First-principles data

LiY3Si2O8F2 in No. 15; r²SCAN; total (electronic + ionic) dielectric constant: 12.3
Mg(XeF2)2(AsF6)2 in Pbam; r2SCAN and r2SCAN+rVV10; total (electronic + ionic) dielectric constant: 4.1